half-Heusler HfPdSn | r2SCAN+rVV10 | cell volume: 250.2 Å³ | number of formula units Z: 4 | volume per atom: 20.85 Å³
Li2O16Si5Zn5 in No. 1 | r2SCAN+U | cell volume: 338.0 Å³ | number of atoms in the cell: 28
AlIn2N4Sc in No. 65 | PBEsol | cell volume: 179.5 Å³ | number of formula units Z: 2
Al2Mg in No. 63 | EAM (force field) | cell volume: 222.3 Å³ | number of formula units Z: 4 | volume per atom: 18.53 Å³
MgO2Sn in No. 129 | LDA | cell volume (8 atoms): 131.4 Å³ | volume per atom: 16.42 Å³
B2CdO4 in No. 66 | r2SCAN | cell volume: 264.5 Å³ | number of formula units Z: 4
Mg2ZnSeTe2 in I-4m2 | PBEsol | cell volume (Z = 2): 348.7 Å³
Bi2Br7Cs in No. 2 | r2SCAN+rVV10 | cell volume: 715.8 Å³ | number of formula units Z: 2
As2Fe4Y in No. 136 | r2SCAN | cell volume: 213.1 Å³ | number of formula units Z: 2 | volume per atom: 15.22 Å³
Ag2MgZn in No. 225 | MACE-MPA-0 (machine-learned potential) | cell volume: 273.0 Å³ | number of formula units Z: 4
Sn3N4 in P31c | PBE | cell volume: 495.5 Å³ | number of formula units Z: 4
ordered IrGe0.25Si0.75 in No. 146 | MACE-MPA-0 (machine-learned potential) | cell volume (hexagonal axes): 325.3 Å³ | number of atoms in the cell: 24 | volume per atom: 13.55 Å³
Si2Sn in P4/nmm | SCAN+rVV10 | cell volume: 141.1 Å³ | number of atoms in the cell: 6 | volume per atom: 23.52 Å³
LiS3Ta in No. 161 | r2SCAN | cell volume (hexagonal axes): 574.7 Å³ | number of formula units Z: 6
LiNbO3 in No. 2 | PBEsol | cell volume: 122.5 Å³ | number of atoms in the cell: 10
Mo3Si4Y2 in No. 14 | PBE | cell volume: 304.0 Å³ | number of atoms in the cell: 18 | volume per atom: 16.89 Å³
InN2Sc2 in No. 194 | r2SCAN | cell volume (20 atoms): 278.0 Å³
beta″-Al3Mg | r2SCAN | cell volume (Z = 1): 69.12 Å³ | volume per atom: 17.28 Å³
Cs2LiScBr6 in R-3m | r2SCAN+rVV10 | cell volume (hexagonal axes): 1884 Å³ | number of formula units Z: 6 | volume per atom: 31.40 Å³
Cu3S2Te2V in No. 35 | PET-OMat-S (machine-learned potential) | cell volume: 363.6 Å³ | number of formula units Z: 2
O5Si2Zn in No. 15 | r2SCAN | cell volume: 315.6 Å³ | number of formula units Z: 4
HfTe in No. 109 | PBEsol | cell volume: 182.2 Å³ | number of formula units Z: 4 | volume per atom: 22.77 Å³
CdSSe2Zn2 in No. 119 | optB88-vdW | cell volume (12 atoms): 284.6 Å³
Ba2HfS2Te2 in No. 139 | PET-OMat-S (machine-learned potential) | cell volume (14 atoms): 445.5 Å³